Formula	Symmetry	System	Method	Remark	Result
MgTi₂Co₂Ir₂Al	P4̄m2	-	r2SCAN	-	plasma frequency 3.63 eV; rms Fermi velocity 4.99 ×10⁵ m/s; resistivity times mean free path 19.5 ×10⁻¹⁶ Ω m²; lowest plasma frequency 3.62 eV; highest plasma frequency 3.66 eV; resistivity times mean free path along best axis 19.4 ×10⁻¹⁶ Ω m²
NiCuIn2	P-6m2	-	HISS	-	volume 17.0 Å³/atom
Ca₂SnO₄	Cmce	-	r2SCAN	-	hole mass (along a) 2.5 m_e; hole mass (along c) 3.7 m_e; hole mass (along b) 9.9 m_e
La₃PtAl₃Ge₂	P6̄2m	-	r2SCAN	-	permittivity at 633 nm (ε1) 8.1; permittivity at 633 nm (ε2) 23
C₁₃H₁₂BrCl₂NO₅	P1̄	-	r2SCAN+rVV10	-	hole mass (at 4° from a) 4.6 m_e; hole mass (at 12° from [01−1]) 15 m_e
CaAu₂In₅	Immm	-	r2SCAN	-	absorption of a small sphere in water (400 to 700 nm) 11 μm²/μm³; absorption of a small sphere in water (700 to 1350 nm) 3.0 μm²/μm³
Na₃Mn₂PuSe₆	C2/m	-	r2SCAN	-	calculated band gap 0.00 eV
arsenopyrite-type RuSbTe	P21/c	Te vacancy	r2SCAN with HSE06 band edges	further charges may be stable	zero phonon line (electron capture at charge +1) 0.72 eV; relaxation energy (electron capture at charge +1) 0.10 eV; emission peak if radiative (electron capture at charge +1) 0.62 eV; emission width at 300 K (electron capture at charge +1) 0.17 eV